DFT results

r2SCAN predicts that Na5SnP3 in P21/c has an entropy of lattice vibrations at 50 K of 30.6 J/(mol K), an entropy of lattice vibrations at 100 K of 102.6 J/(mol K), an entropy of lattice vibrations at 200 K of 222.3 J/(mol K), an entropy of lattice vibrations at 298 K of 304.2 J/(mol K), an entropy of lattice vibrations at 600 K of 455.4 J/(mol K) and an entropy of lattice vibrations at 1000 K of 568.8 J/(mol K).
r2SCAN predicts that BaAg2F8 in I-4, tetragonal has an entropy of lattice vibrations at 50 K of 55 J/(mol K), an entropy of lattice vibrations at 100 K of 131 J/(mol K), an entropy of lattice vibrations at 200 K of 251 J/(mol K), an entropy of lattice vibrations at 298 K of 340 J/(mol K), an entropy of lattice vibrations at 600 K of 515 J/(mol K) and an entropy of lattice vibrations at 1000 K of 651 J/(mol K).
r2SCAN gives LaCu7O12 in Im-3, cubic an entropy of lattice vibrations at 50 K of 12 J/(mol K), an entropy of lattice vibrations at 100 K of 64 J/(mol K), an entropy of lattice vibrations at 200 K of 208 J/(mol K), an entropy of lattice vibrations at 298 K of 344 J/(mol K), an entropy of lattice vibrations at 600 K of 644 J/(mol K) and an entropy of lattice vibrations at 1000 K of 886 J/(mol K).
r2SCAN predicts that CaCu5-type YFe5 in P6/mmm has an entropy of lattice vibrations at 50 K of 13.8 J/(mol K), an entropy of lattice vibrations at 100 K of 57.0 J/(mol K), an entropy of lattice vibrations at 200 K of 134.4 J/(mol K), an entropy of lattice vibrations at 298 K of 188.4 J/(mol K), an entropy of lattice vibrations at 600 K of 289.2 J/(mol K) and an entropy of lattice vibrations at 1000 K of 364.8 J/(mol K).
r²SCAN+rVV10 predicts that BaMg2Sb2 in P-3m1, trigonal has an entropy of lattice vibrations at 50 K of 27.0 J/(mol K), an entropy of lattice vibrations at 100 K of 75.0 J/(mol K), an entropy of lattice vibrations at 200 K of 145.5 J/(mol K), an entropy of lattice vibrations at 298 K of 192.0 J/(mol K), an entropy of lattice vibrations at 600 K of 277.0 J/(mol K) and an entropy of lattice vibrations at 1000 K of 340.0 J/(mol K).
r2SCAN predicts that ordered Sn0.125Ge0.875 in P-43m, cubic has an entropy of lattice vibrations at 50 K of 3.8 J/(mol K), an entropy of lattice vibrations at 100 K of 11.3 J/(mol K), an entropy of lattice vibrations at 200 K of 24.1 J/(mol K), an entropy of lattice vibrations at 298 K of 33.0 J/(mol K), an entropy of lattice vibrations at 600 K of 49.8 J/(mol K) and an entropy of lattice vibrations at 1000 K of 62.4 J/(mol K).
r²SCAN+rVV10 predicts that ordered Ga0.5Al0.5Bi in R3m, rhombohedral has an entropy of lattice vibrations at 50 K of 17.2 J/(mol K), an entropy of lattice vibrations at 100 K of 36.6 J/(mol K), an entropy of lattice vibrations at 200 K of 64.2 J/(mol K), an entropy of lattice vibrations at 298 K of 82.6 J/(mol K), an entropy of lattice vibrations at 600 K of 116.4 J/(mol K) and an entropy of lattice vibrations at 1000 K of 141.6 J/(mol K).
r2SCAN gives Sn(PO4)F in Pnma, orthorhombic an entropy of lattice vibrations at 50 K of 9.1 J/(mol K), an entropy of lattice vibrations at 100 K of 32.9 J/(mol K), an entropy of lattice vibrations at 200 K of 81.9 J/(mol K), an entropy of lattice vibrations at 298 K of 123.9 J/(mol K), an entropy of lattice vibrations at 600 K of 219.8 J/(mol K) and an entropy of lattice vibrations at 1000 K of 301.0 J/(mol K).
r2SCAN predicts that Ca2GaGeN in P2_1/m, monoclinic has an entropy of lattice vibrations at 50 K of 12.0 J/(mol K), an entropy of lattice vibrations at 100 K of 44.5 J/(mol K), an entropy of lattice vibrations at 200 K of 103.5 J/(mol K), an entropy of lattice vibrations at 298 K of 146.0 J/(mol K), an entropy of lattice vibrations at 600 K of 227.5 J/(mol K) and an entropy of lattice vibrations at 1000 K of 290.0 J/(mol K).
r2SCAN gives copper hydrogen phosphate (CuHPO4) in R-3, rhombohedral an entropy of lattice vibrations at 50 K of 7.0 J/(mol K), an entropy of lattice vibrations at 100 K of 26.6 J/(mol K), an entropy of lattice vibrations at 200 K of 68.6 J/(mol K), an entropy of lattice vibrations at 298 K of 105.7 J/(mol K), an entropy of lattice vibrations at 600 K of 192.5 J/(mol K) and an entropy of lattice vibrations at 1000 K of 269.5 J/(mol K).
r²SCAN+U gives Rb5LiNiSi2O8 in C2/c, monoclinic an entropy of lattice vibrations at 50 K of 70 J/(mol K), an entropy of lattice vibrations at 100 K of 173 J/(mol K), an entropy of lattice vibrations at 200 K of 332 J/(mol K), an entropy of lattice vibrations at 298 K of 452 J/(mol K), an entropy of lattice vibrations at 600 K of 704 J/(mol K) and an entropy of lattice vibrations at 1000 K of 908 J/(mol K).
r²SCAN+rVV10 gives ScOI in C2/m an entropy of lattice vibrations at 50 K of 12.6 J/(mol K), an entropy of lattice vibrations at 100 K of 31.5 J/(mol K), an entropy of lattice vibrations at 200 K of 62.4 J/(mol K), an entropy of lattice vibrations at 298 K of 86.1 J/(mol K), an entropy of lattice vibrations at 600 K of 133.5 J/(mol K) and an entropy of lattice vibrations at 1000 K of 170.7 J/(mol K).